Computed values

At the r²SCAN+D3(BJ) level, GeAsSe (space group Pnna) (+1.5% uniaxial strain along [010]) (remark: without LO-TO splitting) shows a highest zone-center phonon of 322 cm⁻¹.